Mg3B2N4 (I2_13, No. 199) by r²SCAN -> formation energy -1.01 eV per atom
wolframite-type gallium orthoniobate by MACE-MPA-0 (machine-learned potential) -> G_VRH 61.66 GPa, modulus of elasticity (Hill average) 165.6 GPa, max. Γ phonon freq. (computed cell) 778.0 cm⁻¹, polycrystalline Poisson's ratio ν (Hill average) 0.343, polycrystalline longitudinal sound velocity 6.763 km s⁻¹, polycrystalline shear wave velocity 3.306 km s⁻¹
NaTaO3 (sodium metatantalate) (R3c, No. 161) by GGA-PBEsol (remark: doubtful) -> κL (⊥ c, 300 K) 3.373 W/m-K
Nb6PtC4 (Cmcm) by r²SCAN -> Nb-4d N(EF) per eV per Nb atom 0.58, Pt-5d N(EF) per eV per Pt atom 0.44, C-2p N(EF) per eV per C atom 0.096